r²SCAN run on cubic Hg₂Nb₂O₇ (Fd3̄m, no. 227) finished: electron density of states mass = 0.26 m_e, effective density of conduction states at 300 K = 3.3e+18 per cm³, distance to the next conduction band = 2.45 eV, hole mass = 1.4 m_e, hole density of states mass = 11 m_e, effective density of valence states at 300 K = 8.9e+20 per cm³
r²SCAN run on monoclinic BaAgF₄ (C2/c, no. 15) finished: electron density of states mass = 15 m_e, effective density of conduction states at 300 K = 1.4e+21 per cm³, distance to the next conduction band of its spin = 0.00 eV, distance to the conduction bottom of the other spin = 3.26 eV, hole mass = 5.9 m_e, hole density of states mass = 4.2 m_e
r²SCAN run on monoclinic Na₂AgUS₄ (P2/m, no. 10) finished: electron density of states mass = 5.8 m_e, effective density of conduction states at 300 K = 3.5e+20 per cm³, distance to the next conduction band of its spin = 0.04 eV, hole mass = 0.91 m_e, hole density of states mass = 2.6 m_e, effective density of valence states at 300 K = 1.1e+20 per cm³
r²SCAN+rVV10 run on trigonal NaAgOsBr₆ (P3̄1c, no. 163) finished: electron density of states mass = 8.6 m_e, effective density of conduction states at 300 K = 6.3e+20 per cm³, distance to the next conduction band of its spin = 0.01 eV, hole mass = 4.8 m_e, hole density of states mass = 5.4 m_e, effective density of valence states at 300 K = 3.2e+20 per cm³
r²SCAN+rVV10 run on Rb8H3Cl4F (R-3m) finished: electron density of states mass = 0.59 m_e, effective density of conduction states at 300 K = 1.1e+19 per cm³, distance to the next conduction band = 0.33 eV, hole mass = 20 m_e, hole density of states mass = 15 m_e, effective density of valence states at 300 K = 1.5e+21 per cm³
r²SCAN run on triclinic Ag₂CuPO₄ (P1, no. 1) finished: electron density of states mass = 1.1 m_e, effective density of conduction states at 300 K = 3e+19 per cm³, distance to the next conduction band = 3.56 eV, hole mass = 3.2 m_e, hole density of states mass = 5.0 m_e, effective density of valence states at 300 K = 2.8e+20 per cm³
r²SCAN+rVV10 run on C24H30B2N2O2 (P-1) finished: electron density of states mass = 5.6 m_e, effective density of conduction states at 300 K = 3.3e+20 per cm³, distance to the next conduction band = 0.74 eV, hole mass = 23 m_e, hole density of states mass = 12 m_e, effective density of valence states at 300 K = 9.9e+20 per cm³
r²SCAN run on triclinic BaCa₂CuF₈ (P1̄, no. 2) finished: electron density of states mass = 23 m_e, effective density of conduction states at 300 K = 2.7e+21 per cm³, distance to the next conduction band of its spin = 3.07 eV, hole density of states mass = 30 m_e, effective density of valence states at 300 K = 4.1e+21 per cm³, distance to the next valence band of its spin = 0.00 eV
r²SCAN+rVV10 run on Rb4AuBrCl2 (I4/mmm) finished: electron density of states mass = 3.4 m_e, effective density of conduction states at 300 K = 1.6e+20 per cm³, distance to the next conduction band = 0.35 eV, hole mass = 1.7 m_e, hole density of states mass = 3.0 m_e, effective density of valence states at 300 K = 1.3e+20 per cm³
r²SCAN+U+rVV10 run on triclinic Li₂TlMnCl₆ (P1̄, no. 2) finished: electron density of states mass = 1.5 m_e, effective density of conduction states at 300 K = 4.6e+19 per cm³, distance to the next conduction band of its spin = 4.23 eV, distance to the conduction bottom of the other spin = 2.69 eV, hole mass = 1.0 m_e, hole density of states mass = 0.81 m_e